Simulation summary

GaRhNiV [I-4m2, #119] / r2SCAN / wavelength (dip in reflectance) 740 nm / reflectance (dip in reflectance) 51 %
C2H4CuN8O2 [P-1, #2] / r²SCAN+rVV10 / elastic constant (C24) -15.7 GPa / elastic constant (C25) 8.8 GPa / elastic constant (C26) 8.2 GPa / elastic constant (C34) -17.6 GPa / elastic constant (C35) 16.0 GPa / elastic constant (C36) 1.1 GPa
IrRuBa2Si2 [P-4m2, #115] / r²SCAN+rVV10 / magnetisation 0.048 T / spin polarisation at Fermi level 46 %
RhAsO4 [I41md, #109] / HSE06 + spin-orbit coupling / undoped carriers of each sign (900 K) 2.4e+16 per cm³
ZnMg4O5 [C2/m, #12] / r2SCAN / shear modulus 119 GPa / Young's modulus 291 GPa
FeGeB2O6 [P-1, #2] / r²SCAN+U / electrons per atom (filled shells, B 2p) 1.0 / band centre from the valence band top (filled shells, B 2p) -6.49 eV / electrons per atom (filled shells, O 2p) 5.0 / band centre from the valence band top (filled shells, O 2p) -4.84 eV
Sn3Au7Y3 [P63/m, #176] / r2SCAN / states at the Fermi level per eV per atom of its element (Y 4d) 0.66 / states at the Fermi level per eV per atom of its element (Au 5d) 0.086 / states at the Fermi level per eV per atom of its element (Sn 5s) 0.037 / states at the Fermi level per eV per atom of its element (Sn 5p) 0.46
GaCuMn [P-62m, #189] / r2SCAN / electrons per atom (filled shells, Mn 3d) 5.6 / band centre from the Fermi level (filled shells, Mn 3d) -3.16 eV / electrons per atom (filled shells, Cu 3d) 9.7 / band centre from the Fermi level (filled shells, Cu 3d) -3.65 eV / electrons per atom (filled shells, Ga 4s) 1.3 / band centre from the Fermi level (filled shells, Ga 4s) -7.14 eV